La4PtSe3 [Cmmm, #65] | vdW-DF | calculated band gap: 0.00 eV
NdTbCl3 [C2/m] | r2SCAN+rVV10 (remark: 4f levels left out) | calculated band gap: 0.72 eV
Sr3Si5 [Fdd2, #43] | hybrid DFT (HSE06) | calculated band gap: 0.00 eV
chalcopyrite-type ZnSiP2 | hybrid DFT (HSE06) | calculated band gap: 1.98 eV; vs measured: band gap 2.17 eV (chalcopyrite)
Sr2AsI [R-3m, #166], uniaxially strained by +1.5% along [1-100] | DD-PBE0+SOC | calculated band gap: 2.48 eV
α-FeP4 | hybrid DFT (HSE06) | calculated band gap: 2.00 eV; vs measured: band gap 0.32 eV (monoclinic, 300 K, thermal gap, twice the resistivity activation energy, resistivity vs temperature)
CrPt4Ni3 [I4/mmm, #139] | HISS | calculated band gap: 0.00 eV
Nb2MoS2Se4 [P3m1, #156], uniaxial [11-20] strain of +2.4%, laterally clamped | DFT-LDA | calculated band gap: 0.00 eV